DFT results

Compound	Space group	System	observed	Method	Result
Ga1 Sc1 Te3	Pnma	-	-	r2SCAN+rVV10	splitting of the top two valence bands 0.00 eV
Al5 Cu4 O10 Pd1	R-3m	-	-	DFT-r2SCAN	G 90 GPa; modulus of elasticity in tension 234 GPa
Bi1 Ga1 O6 Sb1	P-31c	-	-	DFT-r2SCAN	Im ε_inter at ħω = 3 eV 1.4; Im ε_inter at ħω = 5 eV 0.64
As1 La3 O3	C2/m	-	-	DFT-r2SCAN	ν of the strongest IR band 331 1/cm; IIR of the strongest band 1198 km/mol; sum of infrared (IR) band intensities 7443 km/mol; highest polar LO phonon frequency 547 1/cm
Fm-3m Cu(110) on Pa-3 ZnSe2(110)	-	-	-	r2SCAN+rVV10	closest atomic contact across the interface 2.32 Å; interfacial dipole shift -0.301 eV
BiTiNbO6	Pna21	-	-	r2SCAN+rVV10	net magnetization 0.00 μB per atom
Hg1 Mg1 Te2	Pmn2_1	uniaxial [010] strain of -0.75%	-	TPSSh	theoretical electronic band gap 1.28 eV
Cu3Sb2	Ibam	-	-	DFT-r2SCAN	bare conduction-electron plasma energy Ep 6.55 eV; minimum unscreened plasma energy over polarizations 5.84 eV; lowest volume plasmon energy Ep 15.50 eV; quasi-static Q_LSPR (−ε1/ε2) at 633 nm 0.71; solar absorptivity of the opaque material 28 %; visible light transmittance of a 10 nm film 30 %
dysprosium orthovanadate	I4_1/a	temp. 300 K	-	DFT-r2SCAN	third-order force as a percentage of the second-order force for classical thermal displacements 14; Γ_4ph as a percentage of Γ_total for heat-carrying phonons 3; percent of lattice heat conduction due to interband phonon tunneling 5
Nb2VB2	P4/mbm	-	-	DFT-r2SCAN	unscreened plasma frequency 4.11 eV; root-mean-square Fermi velocity 4.82 ×10⁵ m/s; ρλ 15.1 ×10⁻¹⁶ Ω m²; ħω_p,min 3.88 eV; maximum plasma frequency 4.54 eV; electrical resistivity times electron mean free path (ρ·λ) for transport along the best axis 12.7 ×10⁻¹⁶ Ω m²
c-boron nitride	-	-	thermal conductivity 6 W/(cm K) (cubic, 300 K)	PET-MAD-S 1.6 (machine-learned potential)	Tr(κL)/3 at 300 K 864.6 W/m·K; mean κ_lat of the monoisotopic crystal at T = 300 K 1723 W/m·K
Ir1 Mg5 Y1	Cmcm	-	-	DFT-r2SCAN	formation energy per atom -0.30 eV per atom